With WC, we obtain for Na2SrPbCl6 [R3] (remark: doubtful: it includes the strain energy of another functional's geometry) a ΔEf of -1.84 eV per atom. With DFT (PBEsol), we obtain for SrAuP [Immm] a ΔEf of -0.88 eV per atom. Calculations on La2SbSe [Fd-3m] with PET-OMat-S (machine-learned potential) yield a ΔEf of -1.64 eV per atom. Calculations on K2Pd(NO3)4 [P21/c] with DFT (r2SCAN) yield a ΔEf of -0.72 eV per atom. With r2SCAN+U, we obtain for Ba2FeWO6 [Immm] a ΔEf of -2.68 eV per atom. With DFT (r2SCAN), we obtain for ZrNbZn4 [F-43m] a ΔEf of -0.28 eV per atom. With DFT (r2SCAN), we obtain for K3(B12H12)Br [R-3m] a ΔEf of -0.52 eV per atom. With DFT (r2SCAN), we obtain for Sc2Se [P-3m1] a ΔEf of -1.16 eV per atom. With DFT (LDA), we obtain for CdScGaSe2Te2 [C2] (remark: doubtful: it includes the strain energy of another functional's geometry) a ΔEf of -0.63 eV per atom. Calculations on Pt3Cu [R-3m] with PET-MAD-S 1.6 (machine-learned potential) yield a ΔEf of -0.11 eV per atom. With DFT (r2SCAN), we obtain for ZrAlSb2 [Amm2] a ΔEf of -0.49 eV per atom. With optB88-vdW, we obtain for Hf2Ru3Ni [R-3m] (remark: doubtful: it includes the strain energy of another functional's geometry) a ΔEf of -0.39 eV per atom. Calculations on BaSrCa2Ni [P4/mmm] with DFT (r2SCAN) yield a ΔEf of 0.03 eV per atom. Calculations on Pb2CdSnTe4 [R-3m] with DFT (r2SCAN) yield a ΔEf of -0.42 eV per atom. With DFT (PBEsol), we obtain for TaWNb2Si4As4 [I4mm] a ΔEf of -0.54 eV per atom. With DFT (r2SCAN), we obtain for zinc chromate [C2/m] a ΔEf of -1.75 eV per atom. With DFT (r2SCAN), we obtain for Sr2PdPt3Si4 [P-4m2] a ΔEf of -0.94 eV per atom. Calculations on Na2TlScI6 [R3] with r2SCAN+rVV10 yield a ΔEf of -1.26 eV per atom. With DFT (r2SCAN), we obtain for Cu2ZrO3 [P21/c] a ΔEf of -2.05 eV per atom. Calculations on Ag2MnF6 [C2/m] with DFT (PBEsol) yield a ΔEf of -1.75 eV per atom. Calculations on MoIr4Al5 [P4/mmm] with hybrid DFT (HSE06) yield a ΔEf of -0.93 eV per atom. Calculations on BaSbAsP [Cm] with SCAN (remark: doubtful: it includes the strain energy of another functional's geometry) yield a ΔEf of -0.66 eV per atom. With DFT (r2SCAN), we obtain for CsIr2As2 [I4/mmm] a ΔEf of -0.57 eV per atom. Calculations on KIBrF [R3m] with r2SCAN+rVV10 yield a ΔEf of -1.49 eV per atom. Calculations on Mo4CrSi3 [I4/mcm] with DFT (r2SCAN) yield a ΔEf of -0.40 eV per atom. Calculations on Ge4Se5S [C2/m] with MACE-MPA-0 (machine-learned potential) (remark: doubtful: it relaxed to a cell whose proportions differ from the given one's by over 8%) yield a ΔEf of -0.15 eV per atom. With r2SCAN+rVV10, we obtain for C9H7AgBF4N7 [P21/m] a ΔEf of -0.48 eV per atom. With DFT (r2SCAN), we obtain for B2 MgTl [Pm-3m] a ΔEf of -0.03 eV per atom. Experimentally, it has a formation enthalpy of -0.26 eV/atom (298 K). Calculations on SrZrF6 [R-3m] with DFT (r2SCAN) yield a ΔEf of -4.07 eV per atom. Calculations on Ta2Ni3S8 [Pbam] with DFT (r2SCAN) yield a ΔEf of -0.87 eV per atom. Calculations on CaMg2Cu9 [R-3m] with DFT (r2SCAN) yield a ΔEf of -0.12 eV per atom. Calculations on K4IBr3 [Cmmm] with r2SCAN+rVV10 yield a ΔEf of -1.90 eV per atom.